At the r2SCAN meta-GGA level, IrCuO4 [No. 65] shows a net magnetisation of 0.00 μB per formula unit.
At the r2SCAN meta-GGA level, C15 Ir2Sc shows a net magnetisation of 0.00 μB per formula unit.
According to r2SCAN meta-GGA, PbThLaAs [No. 129] has a net magnetisation of 0.00 μB per formula unit.
At the r2SCAN meta-GGA level, Mn4Co3SrO12 [No. 204] (remark: another spin order may be lower) shows a net magnetisation of 21.0 μB per formula unit.
According to HSE06+D3, ThCaN2 [No. 141] has a net magnetisation of 0.00 μB per formula unit.
According to r2SCAN meta-GGA, protoenstatite (MgSiO3) has a net magnetisation of 0.00 μB per formula unit.
At the r2SCAN meta-GGA level, Chevrel-phase Mo3Te4 shows a net magnetisation of 0.00 μB per formula unit.
At the r2SCAN meta-GGA level, CaNaSb [No. 216] shows a net magnetisation of 0.00 μB per formula unit.